Computed values

Formula, Symmetry, Case, Functional, Result, observed
monoclinic Rb5InBr6, C2/m, -, r²SCAN+rVV10, "band centre from the valence band top (filled shells, Br 4p) -1.71 eV", -
strontianite (SrCO3), Pnma, -, r2SCAN, "rms displacement at 298 K (Sr, a) 0.093 Å; rms displacement at 298 K (Sr, b) 0.084 Å; rms displacement at 298 K (Sr, c) 0.085 Å; rms displacement at 298 K (C, a) 0.087 Å; rms displacement at 298 K (C, b) 0.083 Å; rms displacement at 298 K (C, c) 0.089 Å", -
Rb2KPbBr6, P21/c, -, r²SCAN+rVV10, volume 37.0 Å³/atom, -
tetragonal TaMo8, I4/mmm, "(110) surface plane, 13.3 Å film", PBEsol, density of states within about 0.2 eV of the Fermi level 0.765 states/eV per atom, -
Ta3SiO6, R-3m, (0001) surface, r2SCAN, surface energy 1.27 J/m2, -
C5H8NO3PS, P21/c, -, r²SCAN+rVV10 shifted to the HSE06 gap, refractive index at long wavelengths 1.75; electronic permittivity 3.06; refractive index at 589 nm 1.79; birefringence at long wavelengths 0.207; birefringence at 589 nm 0.227; Abbe number 29, -
orthorhombic Ti5In, Cmmm, +1.5% uniaxial strain along [010], WC, density of states within about 0.2 eV of the Fermi level 1.391 states/eV per atom, -
Co8RuS8, Fm-3m, -, r2SCAN, field gradient Vzz (Co) -0.64 ×10²¹ V/m²; field gradient's asymmetry (Co) 0.65; quadrupole coupling size (Co) 6.54 MHz; highest NQR line (Co) 1.34 MHz; field gradient Vzz (Ru) -0.54 ×10²¹ V/m²; field gradient's asymmetry (Ru) 0.46, -
rhombohedral Y3ScRh8, R3m, -, r2SCAN, resistivity times mean free path along worst axis 17.6 ×10⁻¹⁶ Ω m², -
orthorhombic Yb2Cu2O5, Pna2_1, -, r2SCAN, nearest neighbours (Cu–O) 1.92 Å; nearest neighbours (Yb–O) 2.19 Å, -
Fe2Co, P-3m1, -, r²SCAN + SOC, spin magnetisation 2.47 T, "Fe2Co (phase not stated): saturation magnetisation 2.43 T (298 K, saturation induction, approximate composition)"
tetragonal Zr5WZn2, I4/mmm, -, HSE06, density of states within about 0.2 eV of the Fermi level 0.835 states/eV per atom; elastic constant C11 183.0 GPa; elastic constant C12 75.24 GPa; elastic constant C13 99.02 GPa; elastic constant C33 101.0 GPa; elastic constant C44 61.39 GPa, -
orthorhombic AgNiSbS3, P2_12_12_1, "F atom occupying a S lattice site, site 4a at 0.16 0.12 0.91", r²SCAN with HSE06 band edges, unpaired electrons (charge +1) 0.00; unpaired electrons (charge 0) 1; unpaired electrons (charge -1) 0.00, -
orthorhombic Ti3Pt2Si3, Cmcm, -, r2SCAN, interband ε2 (3 eV) 15; interband ε2 (5 eV) 11, -
tetragonal HfZr2Zn3, P4/mmm, -, PET-OMAD-S (machine-learned potential), volume 17.7 Å³/atom, -
YRhP, P-6m2, -, r2SCAN, unscreened plasma energy of free electrons 5.05 eV; least unscreened plasma energy over polarisations 2.60 eV; lowest plasmon 3.08 eV; interband onset 0.48 eV; width of clear window above plasmon 0.00 eV; plasmonic quality −ε1/ε2 at 633 nm 0.42, -